Y<sub>3</sub>Mg<sub>3</sub>PdCu<sub>2</sub> (P-62m)
functional: r²SCAN
reflectance (450 nm): 46 %
reflectance (550 nm): 69 %
reflectance (633 nm): 66 %
reflectance (650 nm): 65 %

Y<sub>2</sub>Pd<sub>4</sub>ZnSn<sub>3</sub> (P-4m2)
functional: r²SCAN
reflectance (450 nm): 39 %
reflectance (550 nm): 46 %
reflectance (633 nm): 56 %
reflectance (650 nm): 59 %